With DFT (r2SCAN), we obtain for orthorhombic Sr2SnSi in No. 38 a unit cell volume of 251.0 Å³ and a number of formula units Z of 2. Calculations on trigonal Cd4Hg4S7Se in No. 156 with DFT (r2SCAN) yield a conventional cell volume of 418.2 Å³ and a number of formula units Z of 1.